Simulation summary

[r2SCAN+rVV10] BaGaSnH (No. 156): density = 5.70 g/cm³, energy above competing phases = -16 meV/atom, cohesive energy = 3.41 eV/atom
[r2SCAN, of the electrons alone, at long wavelengths] KCuTe2 (No. 127): birefringence = 2.325, refractive index = 3.530